Computed values

crystal; space group; case; functional; remark; result
Sr0.8Y0.2O1.1/GaN stack; -; -; r²SCAN with hybrid band edges; a learned potential made the glass; valence band lineup (semiconductor measured from the insulator) 0.174 eV
3C-SiC; F-43m; Si vacancy; r²SCAN with HSE06 band edges; further charges may be stable; "number of unpaired spins in charge state +2 0.00; number of unpaired spins in charge state +1 1"